## CsSnBrCl2 [P4/mmm]
HSEsol results
magnetic moment: 0.00 μB per formula unit

## orthorhombic CoSrZn [Imma]
DFT-r2SCAN results
total magnetic moment: 1.18 μB/formula unit

## cubic Bi8Ni8Pr7Ti [F-43m]
DFT-HSE06 results
remark: 4f moments left out
total magnetic moment per formula unit: 0.00 μB

## CaIn2I4 [Pnma]
DFT-r2SCAN results
magnetic moment: 0.00 μB/formula unit

## orthorhombic Ag2CsF6 [Aea2]
DFT-r2SCAN results
total spin moment per formula unit: 0.00 μB

## rhombohedral Co5O8Pd [R-3m]
DFT-r2SCAN results
remark: another spin order may be lower
total spin moment per formula unit: 2.79 μB

## trigonal HfSTe [P3m1]
DFT-r2SCAN results
total spin moment: 0.00 μB per formula unit

## TaRhGe [Pnma]
DFT-PBEsol results
net moment per formula unit: 0.00 μB

## orthorhombic CeCuHf2N4 [Cmcm]
HISS results
remark: another spin order may be lower
total magnetic moment: 1.00 μB per formula unit

## cubic Pt2SnY [Fm-3m]
DFT-r2SCAN results
net magnetic moment: 0.00 μB/formula unit

## rhombohedral AlMg2Pd4Sn [R-3m]
DFT-r2SCAN results
total magnetization per formula unit: 0.00 Bohr magnetons

## hexagonal Co3Ge2Nb [P6_3/mmc]
AM05 results
magnetic moment per formula unit: 0.13 μB